DFT results

monoclinic Ga<sub>4</sub>SiO<sub>8</sub> (space group C2/m) by r2SCAN+SOC -> SOC-induced valence-band spin splitting 0.00 meV, linear-in-k valence-band spin-splitting parameter 0.00 eV Å, conduction-band spin splitting Δ<sub>c</sub> 0.00 meV, conduction band spin splitting parameter α<sub>c</sub> 0.00 eV Å
B1 HfC by MACE-MPA-0 (a learned potential that was trained on PBE), at its own relaxed structure and not DFT's -> ΔE<sub>f</sub> -0.96 eV per atom; vs experiment: formation enthalpy = -52.3 kcal/mol, or -1.13 eV/atom (298 K)
orthorhombic MoZnTeO<sub>6</sub> (space group P2<sub>1</sub>2<sub>1</sub>2) by r2SCAN+rVV10 and r2SCAN -> electron Fröhlich coupling constant 3.26, electron-polaron binding energy E<sub>b</sub> 209 meV, average energy of the polar longitudinal-optic modes 62 meV
orthorhombic BiAu<sub>3</sub>Sr<sub>2</sub> (space group Fmmm), neutral Sr-site vacancy (13-fold site), 36-atom cell by r2SCAN -> density of electronic states g(E) within roughly 0.4 eV on either side of the Fermi level 0.241 states/eV per atom
zircon-type YAsO4 (space group I41/amd), interstitial H, in the growth that favours it most by r2SCAN with HSE06 band edges -> formation energy E<sub>f</sub> of the defect with charge +1 for a Fermi level at the top of the valence band -2.15 eV, formation energy E<sub>f</sub> of the defect with charge 0 for a Fermi level at the top of the valence band 2.12 eV, formation energy E<sub>f</sub> of the defect with charge -1 for a Fermi level at the top of the valence band 6.06 eV
monoclinic RhY<sub>6</sub>Se<sub>5</sub> (space group C2/m) by r2SCAN -> magnetic moment at the Rh site -0.04 μ_B
hexagonal TaB<sub>2</sub>, neutral Ta-site vacancy, Ta-rich by r2SCAN -> formation energy before relaxation 0.33 eV, Δμ<sub>tot</sub> 0.0 μ_B
monoclinic C<sub>10</sub>H<sub>10</sub>Li<sub>2</sub>O<sub>8</sub>S<sub>2</sub> (space group P2<sub>1</sub>/c) by HSE06 -> calculated minimum direct band gap 3.80 eV, calculated electronic band gap E<sub>g</sub> with SOC included 3.80 eV
trigonal Mn<sub>2</sub>Ba<sub>2</sub>F<sub>11</sub> (space group P3<sub>2</sub>) by r2SCAN+U (remark: the magnetic order is undecided) -> maximum local magnetic moment 3.21 μ_B, magnetization 0.37 T, FM stabilisation energy against the most favourable competing order 0.0 meV per magnetic atom
LaNb2Ge2 (space group I4/mmm) by r2SCAN -> ΔE<sub>f</sub> -0.68 eV per atom
rhombohedral Cm<sub>6</sub>ReO<sub>12</sub> (space group R-3) by r2SCAN -> convex hull distance ΔE<sub>hull</sub> 5 meV per atom, cohesive energy per atom 6.57 eV per atom, ρ<sub>calc</sub> 11.02 g/cm^3, net magnetic moment 0.00 μB per formula unit, energy of formation including the spin-orbit interaction -3.160 eV per atom
rhombohedral HfCoF<sub>6</sub> (space group R-3m) by r2SCAN+U -> ab-plane effective electron mass 24 m_e, electron effective mass along [001] 18 m_e
hexagonal FeMn<sub>3</sub>W<sub>2</sub> (space group P6<sub>3</sub>/mmc) by r2SCAN -> avg. Bader charge (W) 0.11 e, avg. Bader charge (Mn) 0.06 e, avg. Bader charge (Fe) -0.39 e
Ta2MoFe6 (space group P63mc), double counting: fixed, bands: pbesol, kelvin: 600 by PBEsol+DMFT at 600 K with a fixed double counting, paramagnetic -> PM-state E<sub>gap</sub> (DMFT) 0.0 eV, effective mass enhancement from dynamical mean-field theory 1.97, electronic specific heat coefficient γ per formula unit from dynamical mean-field theory 80.3 mJ/(mol K²), maximum single-axis long-lived local moment of the paramagnetic phase from DMFT 0.91 μ_B, largest equal-time local moment along one axis in DMFT 2.03 μ_B
Cu2ZnSnTeSe3 (space group Cm) by r2SCAN -> K<sub>0</sub> 60 GPa
orthorhombic Al<sub>2</sub>InMgSr (space group Imm2) by r2SCAN -> K<sub>0</sub> 49 GPa